Calculated properties

| compound | symmetry | functional | result |
|---|---|---|---|
| Sr2Lu2Cu2Se3S3 | Cm | PBEsol | volume of the unit cell 517.7 Å³; number of formula units Z 2 |
| TaZr4W5 | P4/mmm, tetragonal | PBEsol | volume of the unit cell 178.6 Å³; number of atoms in the cell 10 |
| Co6BPb2 | P-62m, hexagonal | PBEsol | volume of the unit cell (9 atoms) 116.9 Å³; volume per atom 12.99 Å³ |
| ferroelectric LiTaO3 | R3c, rhombohedral | PBEsol | volume of the unit cell (hexagonal axes, Z = 6) 315.8 Å³ |
| Zn4SeTe3 | P3m1, trigonal | SevenNet-l3i5 (machine-learned potential) | volume of the unit cell 225.5 Å³; number of formula units Z 1; volume per atom 28.18 Å³ |
| V3CrC4 | P4/mmm, tetragonal | r2SCAN | volume of the unit cell (Z = 1) 70.01 Å³; volume per atom 8.751 Å³ |
| C10H8I2N2Pt | C2/c | PET-MAD-S 1.6+D3(BJ) (machine-learned potential) | volume of the unit cell 1170 Å³; number of atoms in the cell 92 |
| In5BP3Sb3 | P3m1, trigonal | r2SCAN | volume of the unit cell (12 atoms) 336.1 Å³ |
| La2NiOs3 | R-3m, rhombohedral | r2SCAN | volume of the unit cell (hexagonal axes, 18 atoms) 334.4 Å³; volume per atom 18.58 Å³ |
| Ca2Y2CAs2 | P-6m2, hexagonal | PBEsol | volume of the unit cell 176.2 Å³; number of formula units Z 1; volume per atom 25.17 Å³ |
| Ir2In3 | P-3m1, trigonal | r2SCAN | volume of the unit cell (Z = 1) 97.15 Å³ |
| Y2AsPSe8 | I-4m2 | vdW-DF-cx | volume of the unit cell (Z = 2) 686.3 Å³ |
| Sr2NdNi3O8 | P4/mmm | PBE+U | volume of the unit cell 175.1 Å³; number of formula units Z 1; volume per atom 12.51 Å³ |
| NbPd | P4/mmm, tetragonal | SG4 | volume of the unit cell 31.43 Å³; number of formula units Z 1 |
| Cd2Pb3S3Se2 | R-3m | r2SCAN+SOC | volume of the unit cell (hexagonal axes, Z = 3) 748.0 Å³; volume per atom 24.93 Å³ |
| ScPS4 | P-1, triclinic | vdW-DF2 | volume of the unit cell 286.6 Å³; number of atoms in the cell 12; volume per atom 23.88 Å³ |